Computed values

[hybrid DFT (HSE06)] AuCu2SiS4 [I-42m], neutral Si-on-S antisite, 32-atom cell, from the pure elements (remark: doubtful: it includes the strain energy of another functional's geometry): ΔE_f = 1.63 eV
[MACE-MPA-0 (machine-learned potential)] Ir2Rh9Pt [P4/mmm], neutral H_i, 48-atom cell, from the pure elements: ΔE_f = 0.10 eV
[DFT (r2SCAN)] rocksalt scandium monosulfide [Fm-3m], neutral V_Sc, Sc-rich: ΔE_f = 0.87 eV
[rev-vdW-DF2] Ti2Mo2SSe7 [P3m1], neutral V_Ti (site 1 of 2), 36-atom cell, from the pure elements (remark: doubtful: the cells may differ in a second way, such as a distortion that only some of them made, so their differences needn't come from the stated change): ΔE_f = 4.26 eV
[DFT (PBEsol)] SnSTe [C2], neutral Sn-on-Te antisite (site 2 of 2), 24-atom cell, from the pure elements: ΔE_f = -0.12 eV
[DFT (r2SCAN)] BaTiV2O8 [P-3m1], neutral v_V, V-rich: ΔE_f = 11.75 eV
[hybrid DFT (HSE06)] Co3CuAl4 [P4/mmm], neutral Cu_Al (8-fold site), 32-atom cell, from the pure elements (remark: doubtful: it includes the strain energy of another functional's geometry): ΔE_f = 1.94 eV
[r2SCAN+D3(BJ)-ATM] Pt3SSe3Te2 [Cm], neutral Te_Se (site 1 of 3), 27-atom cell, from the pure elements (remark: doubtful: it includes the strain energy of another functional's geometry): ΔE_f = 0.29 eV
[WC] LiLa2AuO2Se2 [P-4m2], neutral Se_Au, 32-atom cell, from the pure elements (remark: doubtful: it includes the strain energy of another functional's geometry): ΔE_f = 1.55 eV
[SOGGA] Ba6RhSb2 [P31m], neutral N_i, 27-atom cell, from the pure elements (remark: doubtful: it includes the strain energy of another functional's geometry): ΔE_f = -1.47 eV
[hybrid DFT (HSE06)] SrPd4Ag [F-43m], neutral V_Pd, 24-atom cell, from the pure elements (remark: doubtful: it includes the strain energy of another functional's geometry): ΔE_f = 1.30 eV
[DFT (r2SCAN)] In3Al5N8 [Cm], neutral V_In (site 3 of 3), 48-atom cell, from the pure elements: ΔE_f = 5.99 eV
[hybrid DFT (HSE06)] Sc3Ir2In3 [P-62m], neutral V_Sc, 24-atom cell, from the pure elements (remark: doubtful: it includes the strain energy of another functional's geometry): ΔE_f = 4.19 eV
[DFT (PBEsol)] CaB12Sn [Fm-3m], neutral V_Ca, 56-atom cell, from the pure elements: ΔE_f = 5.18 eV
[DFT (LDA)] Zr2Pt3NiSi4 [P-4m2], neutral V_Pt (5-fold site), 40-atom cell, from the pure elements (remark: doubtful: it includes the strain energy of another functional's geometry): ΔE_f = 3.61 eV
[DFT (PBEsol)] GaAl2P2As [Cm], neutral V_P (next to 3 Al and 1 Ga), 36-atom cell, from the pure elements: ΔE_f = 3.93 eV
[DFT (PBEsol)] InAl6Sb7 [R3m], neutral Sb vacancy (site 1 of 7), 42-atom cell, from the pure elements: ΔE_f = 3.33 eV
[OFR2] ScNbB3 [Cmcm], neutral B interstitial, 50-atom cell, from the pure elements (remark: doubtful: it includes the strain energy of another functional's geometry): ΔE_f = 2.26 eV
[WC] LaFeSi3 [I4mm], neutral V_La, 25-atom cell, from the pure elements (remark: doubtful: it includes the strain energy of another functional's geometry): ΔE_f = 5.07 eV
[PET-OMat-S (machine-learned potential)] SnSi3C2Ge2 [Fmm2], neutral V_C, 32-atom cell, from the pure elements: ΔE_f = 0.34 eV
[DFT (r2SCAN)] Mg2Y3CrS8 [R-3m], neutral H interstitial, 28-atom cell, from the pure elements: ΔE_f = 1.03 eV
[DFT (r2SCAN)] SrSnGeO5 [C2/c], neutral V_Sn, 32-atom cell, from the pure elements (remark: doubtful: it includes the strain energy of another functional's geometry): ΔE_f = 12.11 eV
[hybrid DFT (HSE06)] silver antimony telluride [P-3m1], neutral V_Te (next to 3 Ag and 3 Sb), 36-atom cell, from the pure elements (remark: doubtful: it includes the strain energy of another functional's geometry): ΔE_f = -0.63 eV
[hybrid DFT (HSE06)] RhPt2Zn4 [I4/mmm], neutral Pt_i, 28-atom cell, from the pure elements (remark: doubtful: it includes the strain energy of another functional's geometry): ΔE_f = -0.93 eV